First-principles data

compound & symmetry & case & method & result \\
\hline
defect chalcopyrite ZnGa2S4 & I-4 & F on S's site & r2SCAN with HSE06 band edges & zero-phonon line (ZPL) for hole capture at q = -1 2.19 eV; Franck-Condon shift d$_{FC}$ for capture of a hole by a center of charge -1 1.26 eV; avg. phonon energy (h⁺ capture at q = -1) 20 meV; lower-bound estimate of the Huang–Rhys parameter S for hole trapping in charge state -1 64.2; classical hole capture barrier (q = -1) 0.17 eV; peak photon energy emitted if hole capture by the -1 charge state is radiative 0.93 eV \\
Sn$_{5}$BF$_{13}$ & P2$_{1}$/c & F interstitial (F$_{\mathrm{i}}$) & r2SCAN+rVV10 with HSE06 band edges & ZPL position for electron capture by a center of charge 0 3.56 eV; E$_{rel}$ (e⁻ capture at q = 0) 1.87 eV; luminescence band maximum for radiative capture of an electron by the defect with charge 0 1.69 eV; emission FWHM at 300 K for electron capture in charge state 0 0.82 eV \\